Simulation summary

crystal	theory	remark	result
Zr0.7Al0.3O1.59N0.18 on a GaN substrate	r²SCAN with hybrid band edges	a learned potential made the glass	VBO (GaN − Zr0.7Al0.3O1.59N0.18) 0.556 eV
crystalline W3ZrN4/HfO2 interface, interfacial oxygen 4.5 nm⁻²	r²SCAN with HSE06 band edges	a learned potential made the glass; doubtful	hole barrier height 3.411 eV
Ir3Al/SiO2 interface	r²SCAN with HSE06 band edges	a learned potential made the glass; doubtful	hole barrier height 4.516 eV
amorphous Mg2Nb2O7 on 4H-SiC	r²SCAN with hybrid band edges	a learned potential made the glass	VBO (4H-SiC − Mg2Nb2O7) 2.581 eV
Nb6C5(110) contact on Bi2Se3(0001)	r²SCAN+rVV10 with HSE06 band edges	this method failed a lab check: a barrier's change between two metals on one substrate	hole barrier height 0.77 eV
CoSr/ZrO2 interface	r²SCAN with HSE06 band edges	a learned potential made the glass; doubtful	hole barrier height 4.381 eV
CaLu/Al2O3 interface	r²SCAN with HSE06 band edges	a learned potential made the glass; doubtful	hole barrier height 5.117 eV
Hf2Y2O7 on a GaN substrate	r²SCAN with hybrid band edges	a learned potential made the glass	VBO (GaN − Hf2Y2O7) 1.30 eV